First-principles data

Q: What does r²SCAN give for melt-quenched amorphous Co75Ni5B20 (remark: a learned potential made the glass)?
A: The S_vib at room temperature is 3.04 k_B per atom and the zero-point energy per atom is 48.3 meV atom⁻¹.